First-principles data

crystal	space group	theory	result
AuSnTe	Pmn21, orthorhombic	r2SCAN+rVV10	conventional cell volume 160.9 Å³; number of atoms in the cell 6
Ni3Sn4	C2/m, monoclinic	r2SCAN+rVV10	unit cell volume (Z = 2) 245.1 Å³
alpha-Ti	P63/mmc, hexagonal	SevenNet-l3i5 (machine-learned potential)	unit cell volume 34.73 Å³; number of atoms in the cell 2
BaSrSF2	P3m1, trigonal	r²SCAN	volume of the unit cell 114.1 Å³; number of formula units Z 1